First-principles data

compound & symmetry & functional & result \\
\hline
Sn$_2$HfGeO$_8$ & No. 10 & r2SCAN & cell volume 138.0 Å³; number of atoms in the cell 12 \\
Al$_5$PAs$_3$Sb & No. 8 & PBEsol & unit cell volume (20 atoms) 470.7 Å³ \\
InZnGeN$_3$ & No. 9 & PBEsol & conventional cell volume 302.5 Å³; number of atoms in the cell 24 \\
Pt$_3$O$_8$ & No. 148 & MACE-MPA-0 (machine-learned potential) & unit cell volume (hexagonal axes, Z = 3) 367.2 Å³ \\
InCuGe$_2$P$_4$ & No. 113 & r2SCAN+rVV10 & unit cell volume (16 atoms) 327.7 Å³; volume per atom 20.48 Å³ \\
AlCu$_4$Sc & No. 216 & r2SCAN & unit-cell volume 327.4 Å³; number of formula units Z 4 \\
SnCsFBr$_2$ & No. 11 & PET-MAD-S 1.6+D3(BJ) (machine-learned potential) & unit cell volume (10 atoms) 307.4 Å³ \\
YMgSn & I4/mmm & r2SCAN & cell volume V (12 atoms) 307.1 Å³; volume per atom 25.59 Å³ \\
AlCuS$_2$ & No. 8 & r2SCAN & unit-cell volume (8 atoms) 147.9 Å³ \\
AcTe$_2$F & No. 38 & r2SCAN+rVV10 & unit cell volume 677.8 Å³; number of formula units Z 6; volume per atom 28.24 Å³ \\
chrysoberyl (Al$_2$BeO$_4$) & - & rev-vdW-DF2 & cell volume V 231.8 Å³; number of formula units Z 4 \\
Cd$_4$S$_3$Se & No. 156 & PET-OMAD-S (machine-learned potential) & unit cell volume 204.5 Å³; number of formula units Z 1 \\
ErVF6 & Fm-3m & r2SCAN+U & unit-cell volume 543.4 Å³; number of formula units Z 4 \\
WIr2Al & Fm-3m & PBEsol & unit cell volume 234.7 Å³; number of atoms in the cell 16; volume per atom 14.67 Å³ \\
V3Mo & Cmcm & PET-OMat-S (machine-learned potential) & unit cell volume 223.5 Å³; number of atoms in the cell 16 \\
SnGe$_3$C$_6$ & No. 44 & PET-MAD-S 1.6 (machine-learned potential) & cell volume 228.4 Å³; number of formula units Z 2 \\